Simulation summary

## johachidolite AlB₃CaO₇
r2SCAN meta-GGA results
vibrational free energy (50 K): 112 meV/atom
vibrational free energy (100 K): 112 meV/atom
vibrational free energy (200 K): 108 meV/atom
vibrational free energy (298 K): 100 meV/atom
vibrational free energy (600 K): 48 meV/atom
vibrational free energy (1000 K): -69 meV/atom

## C₄Ta₂Ti₃ (space group C2/m)
r2SCAN meta-GGA results
vibrational free energy (50 K): 75 meV/atom
vibrational free energy (100 K): 74 meV/atom
vibrational free energy (200 K): 67 meV/atom
vibrational free energy (298 K): 54 meV/atom
vibrational free energy (600 K): -22 meV/atom
vibrational free energy (1000 K): -177 meV/atom

## Al₁₂CaO₂₇Si₄ (space group P3̄)
r2SCAN meta-GGA results
vibrational free energy (50 K): 95 meV/atom
vibrational free energy (100 K): 95 meV/atom
vibrational free energy (200 K): 91 meV/atom
vibrational free energy (298 K): 83 meV/atom
vibrational free energy (600 K): 27 meV/atom
vibrational free energy (1000 K): -99 meV/atom

## CsCl-type MnRh
r2SCAN meta-GGA results
vibrational free energy (50 K): 32 meV/atom
vibrational free energy (100 K): 29 meV/atom
vibrational free energy (200 K): 11 meV/atom
vibrational free energy (298 K): -17 meV/atom
vibrational free energy (600 K): -146 meV/atom
vibrational free energy (1000 K): -377 meV/atom

## NaO₂V (space group C2/m)
r2SCAN+U results
vibrational free energy (50 K): 64 meV/atom
vibrational free energy (100 K): 63 meV/atom
vibrational free energy (200 K): 57 meV/atom
vibrational free energy (298 K): 42 meV/atom
vibrational free energy (600 K): -38 meV/atom
vibrational free energy (1000 K): -201 meV/atom

## C₄FeHgN₄S₄ (space group I4̄)
r2SCAN meta-GGA results
vibrational free energy (50 K): 84 meV/atom
vibrational free energy (100 K): 80 meV/atom
vibrational free energy (200 K): 63 meV/atom
vibrational free energy (298 K): 38 meV/atom
vibrational free energy (600 K): -73 meV/atom
vibrational free energy (1000 K): -272 meV/atom

## LaO₄V (space group P4/nbm)
r2SCAN meta-GGA results
vibrational free energy (50 K): 68 meV/atom
vibrational free energy (100 K): 66 meV/atom
vibrational free energy (200 K): 56 meV/atom
vibrational free energy (298 K): 39 meV/atom
vibrational free energy (600 K): -50 meV/atom
vibrational free energy (1000 K): -223 meV/atom

## YTiGe (space group I4/mmm)
r2SCAN meta-GGA results
vibrational free energy (50 K): 30 meV/atom
vibrational free energy (100 K): 27 meV/atom
vibrational free energy (200 K): 9 meV/atom
vibrational free energy (298 K): -19 meV/atom
vibrational free energy (600 K): -151 meV/atom
vibrational free energy (1000 K): -385 meV/atom